DFT results

AM05 gives X1-lanthanum oxyorthosilicate (remark: doubtful: it includes the strain energy of another functional's geometry) a formation energy per atom of -3.42 eV atom⁻¹.
PET-MAD-S 1.6 (machine-learned potential) gives Sc2Ag2S3Se [C2, no. 5] a formation energy per atom of -1.27 eV atom⁻¹.
vdW-DF gives HfZr3CN3 [I4mm, no. 107] (remark: doubtful: it includes the strain energy of another functional's geometry) a formation energy per atom of -1.75 eV atom⁻¹.
r2SCAN meta-GGA predicts that Zn9La2Sr [R-3m, no. 166] has a formation energy per atom of -0.28 eV atom⁻¹.
DFT (PBEsol) gives Al4In2PSb5 [Cm, no. 8] a formation energy per atom of -0.12 eV atom⁻¹.
r2SCAN meta-GGA predicts that AlPd2Sc [P63/mmc, no. 194] has a formation energy per atom of -0.93 eV atom⁻¹.
r2SCAN+rVV10 gives USbS4 [C2/m, no. 12] a formation energy per atom of -0.98 eV atom⁻¹.
r2SCAN meta-GGA gives GaRhLa3 [C2/m, no. 12] a formation energy per atom of -0.58 eV atom⁻¹.
DFT-LDA gives Al3Fe4 [I4/mmm, no. 139] (remark: doubtful: it includes the strain energy of another functional's geometry) a formation energy per atom of -0.20 eV atom⁻¹.
r2SCAN meta-GGA predicts that PdK2Se2 [Cmc21, no. 36] has a formation energy per atom of -1.04 eV atom⁻¹.
r2SCAN meta-GGA gives Hf2BiP [P63/mmc] a formation energy per atom of -0.91 eV atom⁻¹.
r2SCAN meta-GGA predicts that SrPt2Sb2 [P21/m] has a formation energy per atom of -0.86 eV atom⁻¹.
Experiment gives NiSO4 (Cmcm) a formation enthalpy of -872.9 kJ/mol (298.15 K). RPBE predicts that NiSO4 [Cmcm] has a formation energy per atom of -0.94 eV atom⁻¹.
r2SCAN meta-GGA gives Hf2LiN3 [P-3m1, no. 164] a formation energy per atom of -1.83 eV atom⁻¹.
r2SCAN meta-GGA gives Sr2Ag4SbAs3 [P-4m2] a formation energy per atom of -0.50 eV atom⁻¹.
r2SCAN meta-GGA gives OsSbS [P21/c] a formation energy per atom of -0.34 eV atom⁻¹.